r2SCAN run on As4Au2K [No. 139] finished: unit cell volume (Z = 2) = 363.2 Å³
PBEsol run on Au4PtZn4 [No. 139] finished: unit cell volume (18 atoms) = 276.1 Å³
r2SCAN run on Ti3Mo2Si3C [P4/mmm] finished: unit cell volume = 124.4 Å³, number of formula units Z = 1
PBE run on BaSrCa2Ti4O12 [I4/mmm] finished: unit cell volume = 486.0 Å³, number of atoms in the cell = 40
r2SCAN run on Cs8Mg4CrO4(SeO4)7·24H2O [No. 1] finished: unit cell volume (Z = 1) = 1530 Å³
PBE run on CSi7 [P-43m] finished: unit cell volume (Z = 1) = 140.1 Å³, volume per atom = 17.52 Å³
B3LYP run on X2-Y2SiO5 [C2/c] finished: unit cell volume = 884.5 Å³, number of atoms in the cell = 64
PET-OMAD-S (machine-learned potential) run on Sc3Zr [No. 11] finished: unit cell volume (Z = 2) = 185.5 Å³
SevenNet-0 (machine-learned potential) run on Co2O6PbZr [No. 123] finished: unit cell volume (Z = 1) = 108.1 Å³
rev-vdW-DF2 run on Pt2S2SeTe [P21/m] finished: unit cell volume = 249.4 Å³, number of formula units Z = 2
MACE-MPA-0 (machine-learned potential) run on PdSr2 [No. 225] finished: unit cell volume (Z = 4) = 430.6 Å³, volume per atom = 35.88 Å³
HSE06+D3 run on ordered Hf0.5Ti0.5PtS4 [No. 10] finished: unit cell volume (12 atoms) = 242.0 Å³, volume per atom = 20.16 Å³
PET-OMat-S (machine-learned potential) run on wurtzite magnesium telluride finished: unit cell volume (4 atoms) = 138.1 Å³, volume per atom = 34.52 Å³
PBE run on Be3Fe2Li [No. 194] finished: unit cell volume = 109.9 Å³, number of formula units Z = 2
r2SCAN run on CoRu5Al6 [Cmmm] finished: unit cell volume (24 atoms) = 312.0 Å³, volume per atom = 13.00 Å³
CHGNet 0.3.0 (machine-learned potential) run on CoGaF6 [R-3] finished: unit cell volume (hexagonal axes) = 298.6 Å³, number of atoms in the cell = 24, volume per atom = 12.44 Å³
r2SCAN+rVV10 run on C14H17BrN2 [P21] finished: unit cell volume = 652.8 Å³, number of formula units Z = 2
PBEsol run on Co2V [No. 62] finished: unit cell volume (12 atoms) = 129.0 Å³, volume per atom = 10.75 Å³
MEAM (force field) run on D022 TiAl3 [I4/mmm] (remark: doubtful: it relaxed to a cell whose proportions differ from the given one's by over 8%) finished: unit cell volume (8 atoms) = 131.2 Å³
r2SCAN run on Al2CaPtZn [No. 107] finished: unit cell volume (Z = 2) = 190.4 Å³, volume per atom = 19.04 Å³
r2SCAN run on Ag4CdSr [No. 187] finished: unit cell volume (6 atoms) = 133.7 Å³, volume per atom = 22.28 Å³
r2SCAN run on GaGe4Ir4 [No. 116] finished: unit cell volume (36 atoms) = 589.3 Å³
PBEsol run on CuAu-ordered AsGa2P finished: unit cell volume = 85.32 Å³, number of formula units Z = 1
rev-vdW-DF2 run on S8SnTi2Zr [No. 3] finished: unit cell volume (Z = 1) = 250.6 Å³